Simulation summary

1. GaAu2PdSc4 (space group R-3m, no. 166), substitutional Zn impurity at the Ga site, 1 out of 4: PET-OMAD-S (machine-learned potential) substitution energy 0.41 eV